Computed values

At the r2SCAN + spin-orbit coupling level, ThReB4 (Cmmm, orthorhombic) (remark: The undoped crystal's own electrons and holes change the coefficient by 10 μV/K or more up to 10²¹ per cm³ at 300 K, up to 10²¹ at 600 K and up to 10²¹ at 900 K, and the second set's often at heavier doping and lower temperature too. Those values, of which some even have their sign reversed, hang on the overlap, and on giving electrons and holes the same relaxation time. r2SCAN can close a real gap. HSE06 gives these bands no gap) shows a relaxation-time-normalized electrical conductivity of the undoped crystal parallel to the a axis at 300 K of 230 ×10¹⁸ per Ω m s, a relaxation-time-normalized electrical conductivity of the undoped crystal parallel to the a axis at 600 K of 220 ×10¹⁸ per Ω m s, a relaxation-time-normalized electrical conductivity of the undoped crystal parallel to the a axis at 900 K of 220 ×10¹⁸ per Ω m s, a σ_b/τ (undoped, 300 K) of 120 ×10¹⁸ per Ω m s, a σ_b/τ (undoped, 600 K) of 120 ×10¹⁸ per Ω m s and a σ_b/τ (undoped, 900 K) of 120 ×10¹⁸ per Ω m s. According to HSE06 + spin-orbit coupling, holes in Sc(NH3)Br3 (P-1, triclinic) has a thermoelectric power (TEP) at 300 K with doping of 1e+18 per cubic centimetre of 573 μV K⁻¹, a thermoelectric power (TEP) at 300 K with doping of 1e+19 per cubic centimetre of 376 μV K⁻¹, a thermoelectric power (TEP) at 300 K with doping of 1e+20 per cubic centimetre of 190 μV K⁻¹ and a thermoelectric power (TEP) at 300 K with doping of 1e+21 per cubic centimetre of 45 μV K⁻¹. At the r2SCAN+rVV10 level, KAg2SbSe4 (I-42m, tetragonal) shows a formation energy from the elements of -0.43 eV atom⁻¹. According to LDA, V3B4 (Immm) has an average DOS within approximately ±0.2 eV of the Fermi level of 0.417 states/eV per atom. According to r2SCAN+rVV10 shifted to the HSE06 gap, MgGa2Te4 (I422, tetragonal) has a calculated absorption edge offset above E_g of 0.43 eV, a threshold energy for direct absorption of 10 per micrometer of 1.78 eV, a 589 nm absorption coefficient due to k-conserving transitions of 22 per μm and a theoretical maximum power conversion efficiency of a 0.5 μm thick solar cell from direct absorption of 1.2 %. At the r2SCAN+rVV10 level, Rb3Pb2PaS6 (C2/m, monoclinic) shows a number of electrons in occupied 5f states per Pa atom of 1.6, a centre of gravity of the occupied Pa 5f states with respect to the top of the valence band of -1.16 eV, a number of electrons in occupied 3p states per S atom of 4.7 and a centre of gravity of the occupied S 3p states with respect to the top of the valence band of -1.69 eV. At the r2SCAN+rVV10 with HSE06 band edges level, tetragonal Ti5Si4(001) on a matlockite-type BaHCl(001) substrate (remark: this method failed a lab check: a barrier's change between two metals on one substrate) shows a Φ_Bn of 0.99 eV and a Φ_Bp of 3.44 eV. According to r²SCAN, CeAg2UO2Se2 (P4mm) has a spontaneous magnetization of 0.30 T and a spin polarization at the Fermi level of 85 %. According to HSE06, SrMg2Ir2 (I4/mmm) has a calculated band gap of 0.00 eV. At the HSE06 level, a (110) slab of MnNi2Ga3 (P4/mmm, tetragonal) (film 7.7 angstroms in thickness) shows a work function φ of 4.64 eV. According to r²SCAN, GeTaN3 (Cc, monoclinic) has a net magnetic moment μ of 0.00 μ_B/atom. At the PBEsol level, ordered HfIrCoIn0.5Ga0.5 (P-4m2, tetragonal) (ε_biax = +1% in the (001) plane) shows an average DOS within approximately ±0.2 eV of the Fermi level of 0.589 states/eV per atom, a strain energy of 3.203 meV atom⁻¹ and a ⟨σ_∥⟩ (tension positive) of 3.477 GPa.